Simulation summary

We ran r2SCAN+U on Ce<sub>2</sub>SiO<sub>4</sub>Te (Pbcm, No. 57) (remark: without LO-TO splitting) and found that its highest phonon wavenumber at q = 0 (without LO–TO splitting) is 932 cm^-1.
We ran r2SCAN+D3(BJ) on Ba2TlIO6 (R-3) (remark: without LO-TO splitting) and found that its highest phonon wavenumber at q = 0 (without LO–TO splitting) is 656 cm^-1.
When InZr<sub>4</sub>SnN<sub>4</sub> (Cm, No. 8) is calculated with PET-OMAD-S (machine-learned potential) (remark: without LO-TO splitting), the highest phonon wavenumber at q = 0 (without LO–TO splitting) is 678 cm^-1.
When Fe<sub>3</sub>Sb<sub>2</sub>O<sub>4</sub>Br<sub>4</sub> (Cmce, No. 64) is calculated with r2SCAN+U+rVV10 (remark: has imaginary modes; without LO-TO splitting), the highest phonon wavenumber at q = 0 (without LO–TO splitting) is 746 cm^-1.
We ran r2SCAN on Sr<sub>10</sub>MgRu<sub>4</sub>O<sub>20</sub> (I4/m, No. 87) (remark: without LO-TO splitting) and found that its highest phonon wavenumber at q = 0 (without LO–TO splitting) is 802 cm^-1.
We ran PBEsol on magnesium boron nitride (P6<sub>3</sub>/m, No. 176) (9 GPa) (remark: without LO-TO splitting) and found that its highest phonon wavenumber at q = 0 (without LO–TO splitting) is 1058 cm^-1.
We ran HSE06 on HgZn<sub>3</sub>Se<sub>4</sub> (R3m, No. 160) (remark: without LO-TO splitting) and found that its highest phonon wavenumber at q = 0 (without LO–TO splitting) is 233 cm^-1.
We ran r2SCAN+rVV10 on Tl<sub>4</sub>PbI<sub>6</sub> (Pbam, No. 55) (remark: without LO-TO splitting) and found that its highest phonon wavenumber at q = 0 (without LO–TO splitting) is 112 cm^-1.
We ran PBEsol on Cs<sub>2</sub>NaZnF<sub>6</sub> (Fm-3m, No. 225) (remark: without LO-TO splitting) and found that its highest phonon wavenumber at q = 0 (without LO–TO splitting) is 400 cm^-1.
When BaSrCdAs<sub>2</sub> (Cmc2<sub>1</sub>, No. 36) is calculated with PET-OMat-S (machine-learned potential) (remark: without LO-TO splitting), the highest phonon wavenumber at q = 0 (without LO–TO splitting) is 166 cm^-1.
We ran r2SCAN on ErAsTe (Pnma, No. 62) (remark: without LO-TO splitting) and found that its highest phonon wavenumber at q = 0 (without LO–TO splitting) is 228 cm^-1.
When MgMnO(PO<sub>4</sub>) (Cc, No. 9) is calculated with r2SCAN+U (remark: without LO-TO splitting), the highest phonon wavenumber at q = 0 (without LO–TO splitting) is 1095 cm^-1.